DFT results

- CdAg2GeTe2Se2 [C2], n-type conduction: HSE06 + spin-orbit coupling highest power factor over relaxation time (with a coefficient of at least 100 microvolt per K, 300 K) 1.2 ×10¹⁰ W/(m K² s), highest power factor over relaxation time (with a coefficient of at least 100 microvolt per K, 600 K) 3.3 ×10¹⁰ W/(m K² s), highest power factor over relaxation time (with a coefficient of at least 100 microvolt per K, 900 K) 18 ×10¹⁰ W/(m K² s)
- Zn5Ir2Ni [I4/mmm]: r2SCAN (remark: metallic, and in good metals electrons carry most of the heat) bulk over shear modulus 3.92, longitudinal sound speed 4.51 km/s, transverse sound speed 1.97 km/s, mean sound speed 2.22 km/s, Debye temperature 280 K, minimum lattice thermal conductivity 0.84 W/(m K)
- Al4InAs4Sb [I-4m2], at a pressure of 4 GPa: r2SCAN calculated smallest direct gap 1.390 eV
- Co4LaCaB4 [P4/mmm], single titanium impurity atom: r2SCAN (remark: it replaces Ca; with a chemical potential of -0.37 eV for the replaced atom) heat of solution from its element 0.82 eV